Computed values

NiSi2 (space group Fm-3m) / DFT-LDA / unit cell volume 151.9 Å³ / number of formula units Z 4